LiLaS2 (space group R-3m); r2SCAN+rVV10; unit cell volume (hexagonal axes, Z = 3) 274.2 Å³
monoclinic RbAgVTe3 (space group P2_1/m, No. 11); r2SCAN+rVV10; cell volume (12 atoms) 355.2 Å³
orthorhombic Hf3RuN4 (space group Cmmm, No. 65); r2SCAN+rVV10; unit cell volume 180.9 Å³; number of atoms in the cell 16
cubic Pb3GeTe4 (space group Pm-3m, No. 221); r2SCAN+rVV10; volume of the unit cell 259.8 Å³; number of formula units Z 1
PbFCl-type CaBrF (space group P4/nmm); r2SCAN; unit cell volume (Z = 2) 124.3 Å³
Rb2InScS4 (space group P2/m); r2SCAN; unit cell volume 199.7 Å³; number of formula units Z 1
rhombohedral Na3InCl6 (space group R-3, No. 148); r2SCAN; volume of the unit cell (hexagonal axes, 30 atoms) 755.1 Å³; volume per atom 25.17 Å³
monoclinic CdAl4Se7 (space group C2/c, No. 15); PBEsol; cell volume V (48 atoms) 1247 Å³
C24H22Cl2N4O6 (space group P-1); r2SCAN+rVV10; unit-cell volume (Z = 1) 546.9 Å³; volume per atom 9.430 Å³
hexagonal Ag3Sn (space group P6_3/mmc, No. 194); PBEsol; volume of the conventional unit cell (Z = 2) 145.4 Å³
rhombohedral NaCdI3 (space group R-3, No. 148); PET-OMat-S (machine-learned potential); unit cell volume (hexagonal axes) 1148 Å³; number of atoms in the cell 30; volume per atom 38.26 Å³
trigonal LiNiSSe (space group P3m1, No. 156); PBEsol; cell volume (4 atoms) 61.02 Å³
rhombohedral ZrTe2 (space group R-3m, No. 166); LDA; conventional cell volume (hexagonal axes) 264.6 Å³; number of atoms in the cell 9
monoclinic MnTiSiO5 (space group C2/c, No. 15); r2SCAN+U; unit cell volume (Z = 4) 351.7 Å³; volume per atom 10.99 Å³
tetragonal InPb2NbO6 (space group P4/mmm, No. 123); PBEsol; unit cell volume 137.3 Å³; number of atoms in the cell 10
monoclinic SiSbTe3 (space group P2_1/m, No. 11); r2SCAN+rVV10; unit cell volume 295.4 Å³; number of formula units Z 2
cubic CoCuAl2 (space group Fm-3m, No. 225); r2SCAN; unit cell volume (16 atoms) 192.8 Å³
Li3LaAs2 (space group P-3m1); HSE06; cell volume (Z = 1) 114.5 Å³; volume per atom 19.09 Å³
tetragonal Rb2CuAuCl6 (space group I4/mmm, No. 139); r2SCAN+rVV10; volume of the conventional unit cell (20 atoms) 511.6 Å³
La6Ge2AsTe3 (space group C2/m); r2SCAN+rVV10; volume of the conventional unit cell 772.1 Å³; number of atoms in the cell 24
VTl2F4 (space group I4/mmm); PBEsol; cell volume V 234.2 Å³; number of atoms in the cell 14
cubic BaHg2In (space group Fm-3m, No. 225); r2SCAN; cell volume V (Z = 4) 470.1 Å³
monoclinic PdAu2 (space group C2/m, No. 12); r2SCAN; cell volume 199.2 Å³; number of atoms in the cell 12
BaAl(BO3)(CO3) (space group R3c); PBE; volume of the conventional unit cell (hexagonal axes, 60 atoms) 717.6 Å³; volume per atom 11.96 Å³